DFT results

3R graphite (carbon) (C)
functional: r²SCAN+rVV10
energy above the ground-state hull: 0.0 meV/atom
E_coh: 7.71 eV atom⁻¹
density of states at the Fermi level: 0.002 per eV per atom
γ_band: 0.005 mJ/(mol K²)
crystallographic density Dx: 2.28 g/cm3
measured: C (graphite, P63/mmc): Sommerfeld coefficient 0.0138 mJ/(mol K²) (single crystal, natural crystal, measured down to 0.4 K, low-temperature calorimetry); C (phase not stated): cohesive energy 7.4 eV per atom (sublimation energy), density 2.25 g/cm³

Ti3C2 MXene in P6_3/mmc, no. 194
functional: r2SCAN meta-GGA
energy above the ground-state hull: 89 meV/atom
E_coh: 6.67 eV atom⁻¹
density of states at the Fermi level: 0.27 per eV per atom
γ_band: 3.20 mJ/(mol K²)
crystallographic density Dx: 4.53 g/cm3

B4 Ni5 Sr2 in C2/m, no. 12
functional: r2SCAN meta-GGA
energy above the ground-state hull: 84 meV/atom
E_coh: 4.98 eV atom⁻¹
density of states at the Fermi level: 0.38 per eV per atom
γ_band: 10.0 mJ/(mol K²)
crystallographic density Dx: 6.09 g/cm3

Mn1 Se2 Tl1 in R-3m, no. 166
functional: r2SCAN meta-GGA
energy above the ground-state hull: 11 meV/atom
E_coh: 3.26 eV atom⁻¹
density of states at the Fermi level: 0.32 per eV per atom
γ_band: 3.00 mJ/(mol K²)
crystallographic density Dx: 7.25 g/cm3
formation energy E_f calculated with spin–orbit coupling (SOC): -0.641 eV atom⁻¹